DFT results

Compound & Symmetry & Functional & Result \\
\hline
cubic ZnS & - & PBE+U & unit-cell volume (8 atoms) 162.4 Å³ \\
Li₂SrMn₂N₂ & I4₁/amd & DFT (r2SCAN) & conventional cell volume (Z = 4) 401.2 Å³ \\
Zr2Ir2BiSb & P-4m2 & SCAN+rVV10 & volume of the conventional unit cell (6 atoms) 126.8 Å³ \\
MgSn₂Zn₅Te₈ & P3m1 & DFT-PBE & unit cell volume 534.9 Å³; number of formula units Z 1 \\